{"compound": "MnHgTe2", "space_group": "R-3m, no. 166", "system": "Al incorporated on the Hg sublattice, 1 in 7", "method": "SOGGA", "remark": "doubtful: it includes the strain energy of another functional's geometry", "ΔE_sub [eV]": 0.8}
{"compound": "ordered Mg0.375Cd0.25Zn0.375S", "space_group": "Pm, no. 6", "system": "Sb incorporated on the Mg sublattice (site 3 of 3), 1 in 6", "method": "HSE06", "ΔE_sub [eV]": 5.0}
{"compound": "WC-type ZrTe", "system": "In incorporated on the Zr sublattice, 1 in 18", "method": "HSE06", "ΔE_sub [eV]": 3.2}
{"compound": "Yb2CdS4", "space_group": "I41/amd, no. 141", "system": "In incorporated on the Cd sublattice, 1 in 4", "method": "vdW-DF2", "ΔE_sub [eV]": 0.6}